We ran r2SCAN on amorphous Ni51Cu30P19 (remark: a learned potential made the glass; not converged) and found that its thermopower at 300 K is 2.8 μV/K. When glassy Ta67N33 is calculated with r2SCAN (remark: a learned potential made the glass; some cells are partly ordered; not converged), the thermopower at 300 K is -2.9 μV/K.